Calculated properties

Q: What does r2SCAN+rVV10 give for rhombohedral Al1 C1 Ca1 (R$\bar{3}$m)?
A: The number of interstitial electrons per formula unit is 0.44.

Task: estimate the DFT-r2SCAN result for cubic Co6 Si1 Y12 (Im$\bar{3}$).
Answer: number of interstitial electrons per formula unit 1.45

Q: What does DFT-r2SCAN give for Y12Rh6In (Im-3)?
A: The number of interstitial electrons per formula unit is 1.30.

Task: estimate the DFT-r2SCAN result for orthorhombic Sc7 Sn3 (Immm).
Answer: number of interstitial electrons per formula unit 0.10

Task: estimate the DFT-r2SCAN result for cubic In2 O1 Sc6 (Fm$\bar{3}$m).
Answer: number of interstitial electrons per formula unit 0.44

Q: What does DFT-r2SCAN give for tetragonal Ag1 Ga2 Sr5 (I4/mcm)?
A: The number of interstitial electrons per formula unit is 0.13.

Task: estimate the DFT-r2SCAN result for tetragonal Mo1 Sc8 (I4/mmm).
Answer: number of interstitial electrons per formula unit 0.45

Task: estimate the DFT-r2SCAN result for monoclinic Ag1 Ga2 Sc8 (C2/m).
Answer: number of interstitial electrons per formula unit 0.32

Q: What does r2SCAN+rVV10 give for Y3ScC2 (C2/m)?
A: The number of interstitial electrons per formula unit is 0.07.

Task: estimate the DFT-r2SCAN result for Sr5In2As (I4/mcm).
Answer: number of interstitial electrons per formula unit 0.28

Task: estimate the DFT-r2SCAN result for Mg13Al14 (Im-3m).
Answer: number of interstitial electrons per formula unit 5.25

Task: estimate the DFT-r2SCAN result for monoclinic Co2 Mg3 Sc4 (P2/m).
Answer: number of interstitial electrons per formula unit 0.04